DFT results

We ran r2SCAN, from the optical spectrum on InLi2Mg2 [R3m, #160] and found that its free-carrier plasma frequency ωp is 5.61 eV.
We ran r2SCAN, from the optical spectrum on GeRu2Y2 [Immm, #71] and found that its free-carrier plasma frequency ωp is 3.29 eV.
When Lu2Ni2Pb [Cmmm, #65] (wavelength: 633, thickness: 10) is calculated with r2SCAN+rVV10, from the optical spectrum, the free-carrier plasma frequency ωp is 4.98 eV.
We ran r2SCAN, from the optical spectrum on HfOs2 Laves phase and found that its free-carrier plasma frequency ωp is 2.99 eV.
We ran r2SCAN+rVV10, from the optical spectrum on Lu2SnO2 [I4/mmm] and found that its free-carrier plasma frequency ωp is 5.32 eV.
We ran r2SCAN, from the optical spectrum on BaBi2Mg [I4/mmm, #139] (wavelength: 633, thickness: 10) and found that its free-carrier plasma frequency ωp is 3.16 eV.
When As2BaPd [Cmcm, #63] is calculated with r2SCAN, from the optical spectrum, the free-carrier plasma frequency ωp is 3.79 eV.
When LuRe2Si2 [I4/mmm, #139] is calculated with r2SCAN, from the optical spectrum, the free-carrier plasma frequency ωp is 5.26 eV.
We ran r2SCAN, from the optical spectrum on KNb2O6Sr [P4/mmm, #123] and found that its free-carrier plasma frequency ωp is 3.73 eV.
When Pd8Pt11Zn5 [P4/mmm, #123] is calculated with r2SCAN, from the optical spectrum, the free-carrier plasma frequency ωp is 3.66 eV.
We ran PBEsol, from the optical spectrum on GaLiZn [P3m1, #156] (wavelength: 300, thickness: 10) and found that its free-carrier plasma frequency ωp is 8.51 eV.
We ran r2SCAN, from the optical spectrum on B2Ir2Sr [Fddd, #70] and found that its free-carrier plasma frequency ωp is 2.38 eV.
We ran PBEsol, from the optical spectrum on Zr3CTe [Cmcm] (wavelength: 633, thickness: 10) and found that its free-carrier plasma frequency ωp is 2.64 eV.
We ran r2SCAN+rVV10, from the optical spectrum on Ga2Mg2N [P-3m1, #164] and found that its free-carrier plasma frequency ωp is 6.20 eV.
When InNa7S3 [I4/mmm, #139] is calculated with r2SCAN+rVV10, from the optical spectrum, the free-carrier plasma frequency ωp is 3.01 eV.
We ran r2SCAN, from the optical spectrum on CuInPd2 [I4/mmm, #139] and found that its free-carrier plasma frequency ωp is 7.07 eV.
When CaCdCu2Zn2 [Cmmm, #65] is calculated with r2SCAN, from the optical spectrum, the free-carrier plasma frequency ωp is 6.82 eV.
We ran r2SCAN, from the optical spectrum on F6In3Ta [P-1, #2] (wavelength: 633, thickness: 10) and found that its free-carrier plasma frequency ωp is 2.51 eV.
When KPt2Si2 [P4/nmm] (wavelength: 633, thickness: 10) is calculated with r2SCAN, from the optical spectrum, the free-carrier plasma frequency ωp is 4.51 eV.
We ran r2SCAN+rVV10, from the optical spectrum on MgP4Ru6 [P-6m2, #187] and found that its free-carrier plasma frequency ωp is 3.33 eV.
We ran r2SCAN, from the optical spectrum on In2Li2Zn [P4/m, #83] and found that its free-carrier plasma frequency ωp is 7.26 eV.
When IrRh6Sc [Fm-3m, #225] is calculated with r2SCAN, from the optical spectrum, the free-carrier plasma frequency ωp is 7.14 eV.
When CdH2La2 [I4/mmm, #139] (wavelength: 633, thickness: 10) is calculated with r2SCAN, from the optical spectrum, the free-carrier plasma frequency ωp is 3.53 eV.
When PbSr [Pm-3m, #221] (wavelength: 633, thickness: 10) is calculated with r2SCAN, from the optical spectrum, the free-carrier plasma frequency ωp is 6.59 eV.